{"formula": "Ga5Bi3O12", "sg": "No. 230", "case": "interstitial H atom", "xc": "derived from HSE06, and from the study of a defect (r2SCAN, against HSE06's band edges)", "ΔEf(H⁺) for EF at the donor level of hydrogen [eV]": 1.81}
{"formula": "LiInO2", "sg": "R-3m", "case": "interstitial H", "xc": "derived from HSE06, and from a hydrogen-like model (on r2SCAN's band mass), and from the study of a defect (r2SCAN, against HSE06's band edges)", "ΔEf(H⁺) for EF at the donor level of hydrogen [eV]": 1.83}